Calculated properties

When TlIrCl<sub>6</sub> in C2 is calculated with r2SCAN+rVV10, the electron effective mass at 16° from [101] is 1.0 mₑ, the electron effective mass at 12° from [10−1] is 1.6 mₑ and the electron effective mass along b is 3.9 mₑ.
We ran r2SCAN+rVV10 on C<sub>5</sub>H<sub>4</sub>N<sub>2</sub>O<sub>5</sub>Pb in P2<sub>1</sub>/c and found that its effective mass of conduction electrons along a direction inclined 11° to the reciprocal lattice vector a* is 2.0 mₑ, its conduction-band effective mass at 11° from the c axis is 9.9 mₑ and its electron effective mass along b is 19 mₑ.
When CsBC<sub>2</sub>F<sub>8</sub> in P2<sub>1</sub>/m is calculated with r2SCAN, the m<sub>e</sub>* (22° from [100]) is 0.63 mₑ, the electron effective mass at 7° from [101] is 1.4 mₑ and the electron effective mass along b is 1.9 mₑ.
When Rb<sub>2</sub>NiPd<sub>2</sub>O<sub>6</sub> in C2/m is calculated with r2SCAN+U, the electron effective mass at 15° from [10−1] is 1.2 mₑ, the electron effective mass along b is 1.9 mₑ and the electron effective mass at 3° from [101] is 6.2 mₑ.